First-principles data

PbTcO4Cl (C2/m, No. 12) | r2SCAN with spin–orbit coupling | spin-orbit-induced spin splitting in the valence band: 0.00 meV | spin-splitting parameter α of the valence band: 0.00 eV Å | CB spin splitting: 0.00 meV | linear spin-splitting coefficient of the conduction band: 0.00 eV Å
NeTa54 (P-4m2, No. 115), no spin | DFT (r2SCAN) | density: 16.40 g/cc | energy of cohesion: 7.69 eV atom⁻¹ | electronic DOS g(EF): 1.118 per eV per atom
(110)-oriented Ru4AuAl5 surface (P4/mmm, No. 123), 6.4 Å film | DFT (r2SCAN) | mean nearest-neighbor separation: 2.544 Å | distance between the top and bottom atomic planes of the slab: 4.598 Å | shortest interatomic distance: 2.499 Å
FeAu2CrS4 (P-3m1, No. 164) | DFT (r2SCAN) | S 3p orbital occupancy per atom: 4.6 | band center ε_3p − E_VBM of occupied S states: -3.94 eV
MgCrPd6 (P4/mmm) | DFT (PBEsol) | electrical resistivity at 300 K: 27.0 μΩ·cm
Ac3O4I (P4/mmm, No. 123) | DFT (r2SCAN) | average Bader volume per Ac atom: 24.2 Å3 | average Bader volume per O atom: 16.0 Å3 | average Bader volume per I atom: 49.4 Å3
BaTiV2O8 (P-3m1, No. 164) | HSE06+BSE | binding energy of the lowest Q = 0 exciton: 0.766 eV | refractive index at λ = 589 nm from the Bethe–Salpeter equation: 2.253
Ca2Pt6ZnB (R-3m) | DFT (r2SCAN) | real part of the dielectric function at 633 nm: 0.74 | imaginary dielectric function ε2(633 nm): 20
Ca2LaAgS4 (P2/m, No. 10) | DFT (r2SCAN) | formation energy relative to the convex hull: 80 meV/atom | energy of cohesion: 4.82 eV atom⁻¹ | density: 4.00 g/cc
HfSnSe4 (P2/m, No. 10) | r2SCAN+rVV10 | reflectance at a wavelength of 450 nm: 27 % | reflectance at a wavelength of 550 nm: 32 % | reflectance at a wavelength of 633 nm: 36 % | reflectance at a wavelength of 650 nm: 36 %
K2Cd2O3 (P21/c) | DFT (r2SCAN) | conduction-band effective mass along b: 0.24 m0 | effective electron mass at 13° to the a direction: 0.26 m0 | electron mass 13° off the ab-plane normal: 0.30 m0
PbCuF4 (C2/m, No. 12) | LDA+U | average electron effective mass: 1.74 m0
Pt4Cu3Ga2 (C2/m, No. 12) | DFT (r2SCAN) (remark: metallic, and in good metals electrons carry most of the heat) | B/G ratio: 3.99 | compressional wave velocity: 4.26 km/s | shear wave velocity: 1.85 km/s | vm: 2.09 km/s | Debye temperature θD: 259 K | minimum phonon thermal conductivity: 0.77 W m⁻¹ K⁻¹
TiFePd2 (P4/mmm, No. 123) | r2SCAN with spin–orbit coupling | Pd orbital magnetic moment (spin quantization axis along c): 0.009 μB | Ti orbital moment for magnetization along the a axis: -0.011 μB | Pd orbital moment for magnetization along the a axis: 0.012 μB
Ga6AlAs4Sb3 (P1, No. 1), neutral aluminum self-interstitial, 28-atom cell, from the pure elements | PET-OMat-S (machine-learned potential) | energy of formation: 2.17 eV
SiO2(101) [I-42d] on MgMoN2(0001) [P6_3/mmc] | r2SCAN+rVV10 with HSE06 band edges | VBO (SiO2 − MgMoN2): -4.09 eV | CBO (SiO2 − MgMoN2): 2.45 eV
ScNbO4 (Cmc21), +2.4% biaxial strain in the (001) plane | hybrid DFT (HSE06) | wavenumber of the lowest-lying optical phonon at the Brillouin zone centre (negative if imaginary): 12.02 cm⁻¹
MnBeZn2O4 (I-42m, No. 121), on the lattice of MgBeZn2O4 | DFT (PBEsol) | magnetic moment per atom: 0.62 μB per atom
Ni2TiGe (Fm-3m), neutral Ni vacancy, Ni-rich | DFT (r2SCAN) | energy of formation: 0.06 eV
HfPt2Zn (I4/mmm, No. 139) | DFT (r2SCAN) | ⟨ε2^inter⟩ (800–2500 nm): 37
NbNiGe (Pnma) | DFT (r2SCAN) | energy released on N2 uptake: 3.24 eV per molecule | N2 uptake by weight in the first reaction step: 6.2 %
(001)-oriented Ag2MgSiTe4 surface (I-42m, No. 121) | DFT (r2SCAN) | valence band maximum below the vacuum level: 5.13 eV
Sr(NO3)2 (Pa-3, No. 205) | optB86b-vdW | formation energy per atom: -1.25 eV atom⁻¹ [experiment: formation enthalpy = -978.2 kJ/mol (298 K)]
ZrCuAl2 (P4/mmm, No. 123) | DFT (r2SCAN) | formation energy per atom: -0.44 eV atom⁻¹
LaCu4As3 (P4/mmm, No. 123) | DFT (r2SCAN) | real part of the dielectric function at 633 nm: -1.3 | imaginary dielectric function ε2(633 nm): 9.9
Y2ScCu6 (P6/mmm, No. 191) | DFT (r2SCAN) (remark: metallic, and in good metals electrons carry most of the heat) | B/G ratio: 4.20 | compressional wave velocity: 4.30 km/s | shear wave velocity: 1.83 km/s | vm: 2.07 km/s | Debye temperature θD: 238 K | minimum phonon thermal conductivity: 0.66 W m⁻¹ K⁻¹
V7Al (Cmmm) | r2SCAN with spin–orbit coupling | spin magnetization: 0.10 T
Li3SmBi2 (P-3m1, No. 164) | DFT (r2SCAN) | Sm 5d orbital occupancy per atom: 2.0 | Bi 6s orbital occupancy per atom: 1.7 | EF-referenced center of mass of the occupied Bi 6s partial DOS: -11.06 eV | Bi 6p orbital occupancy per atom: 4.3 | EF-referenced center of mass of the occupied Bi 6p partial DOS: -2.54 eV
Nd4Zr3O12 (P-1, No. 2) | DFT (r2SCAN) | formation energy per atom: -3.72 eV atom⁻¹
ZrNi4In (F-43m, No. 216) | DFT (r2SCAN) | electronic DOS in a window of about ±0.4 eV centered on the Fermi energy: 0.800 states/eV per atom
BaAgI3 (C2/m) | hybrid DFT (HSE06) | theoretical bandgap energy: 3.79 eV
monoclinic HfO2 (P21/c), La on Hf's site next to interstitial Cu | hybrid DFT (HSE06) | E(2+/+) - E_VBM: 0.93 eV | E_CBM - E(2+/+): 4.76 eV | E(+/0) - E_VBM: 2.61 eV | E_CBM - E(+/0): 3.08 eV | E(0/2-) - E_VBM: 5.00 eV | E_CBM - E(0/2-): 0.69 eV